| compound | space group | case | functional | result |
|---|---|---|---|---|
| WO3 | P21/c | +3.6% shear strain between [001] and [010] | DFT-HSE06 | lowest optical phonon at the zone centre (negative if imaginary) 35.78 cm⁻¹ |
| NH4Te2·NH3 | P1 | - | r²SCAN+rVV10 | states at the Fermi level 0.11 per eV per atom |